1. AlIn3P2Sb2 (space group Cm): DFT-PBEsol enthalpy of formation -0.15 eV/atom
2. SrSnB12 (space group Fm-3m): DFT (r2SCAN) enthalpy of formation -0.16 eV/atom